First-principles data

Compound	Space group	Theory	Remark	Result
carbon (C)	C2/m, monoclinic	PET-OMAD-S (machine-learned potential)	-	volume of the unit cell 72.57 Å³; number of atoms in the cell 12; volume per atom 6.048 Å³
C16H13BBrNO2	P2_1, monoclinic	r2SCAN+rVV10	-	volume of the unit cell 676.6 Å³; number of formula units Z 2
Ba2 Bi1 Hf1 O6	P-1, triclinic	MACE-MPA-0 (machine-learned potential)	doubtful	volume of the unit cell 160.1 Å³; number of atoms in the cell 10
In1 K1 Sc2 Se4	P-6m2, hexagonal	r2SCAN+rVV10	-	volume of the unit cell 202.7 Å³; number of formula units Z 1; volume per atom 25.34 Å³
Pt1 Ru7	P4/mmm, tetragonal	PBEsol	-	volume of the unit cell (8 atoms) 108.3 Å³
Mg3VS4	Pm-3m	r2SCAN+rVV10	-	volume of the unit cell (8 atoms) 137.4 Å³
Cu3InGa7AlAs6S6	Pmm2	r2SCAN	-	volume of the unit cell 504.0 Å³; number of formula units Z 1; volume per atom 21.00 Å³
Hg1 Ta8	I4/mmm, tetragonal	PET-MAD-S 1.6 (machine-learned potential)	-	volume of the unit cell 327.8 Å³; number of formula units Z 2
Cu1 Se2 Tl1	I-42d, tetragonal	PBE	-	volume of the unit cell (Z = 4) 427.0 Å³
Te3 V2	R-3, rhombohedral	PBEsol	not the ground state	volume of the unit cell (hexagonal axes, Z = 6) 688.2 Å³
Al2 Mo1 Pt3	P4/mmm, tetragonal	PBEsol	-	volume of the unit cell (6 atoms) 86.53 Å³
In6AsS4	Cmcm	SevenNet-l3i5 (machine-learned potential)	-	volume of the unit cell 1183 Å³; number of formula units Z 4
Cu3 Li1 S4 Ti1	P-43m, cubic	HSEsol	-	volume of the unit cell 162.0 Å³; number of atoms in the cell 9
Ca1 Ge1 Pd3	P4mm, tetragonal	r2SCAN	-	volume of the unit cell (Z = 1) 92.74 Å³; volume per atom 18.55 Å³
Au2 Ni1 Pd1 Sn6	P2_1/c, monoclinic	MACE-MPA-0 (machine-learned potential)	-	volume of the unit cell (Z = 2) 450.4 Å³; volume per atom 22.52 Å³
Fe1 Ga2 Rh1	P4/mmm, tetragonal	r2SCAN	-	volume of the unit cell (Z = 1) 52.84 Å³
GaP	R-3m	PBE+D3	-	volume of the unit cell (hexagonal axes) 252.3 Å³; number of formula units Z 6
In3 Ta2	P4/m, tetragonal	HSE06	-	volume of the unit cell 198.8 Å³; number of formula units Z 2
La3 N1 Sb1	P6_3/mmc, hexagonal	r2SCAN	-	volume of the unit cell 261.7 Å³; number of atoms in the cell 10
As1 Bi1 Sr2 Zn1	Cmc2_1, orthorhombic	PBEsol	-	volume of the unit cell (Z = 4) 599.5 Å³
KNbTeO6	Ima2	r2SCAN	-	volume of the unit cell 547.6 Å³; number of formula units Z 4; volume per atom 15.21 Å³
Ga2 Hf1 Ru4 Sc5	I4/mmm, tetragonal	PET-OMat-S (machine-learned potential)	-	volume of the unit cell 418.8 Å³; number of atoms in the cell 24
Al1 Ca4 Ga1	F-43m, cubic	r2SCAN	-	volume of the unit cell 2956 Å³; number of formula units Z 16
aluminum diboride (AlB2)	P6/mmm, hexagonal	r2SCAN	-	volume of the unit cell (Z = 1) 25.27 Å³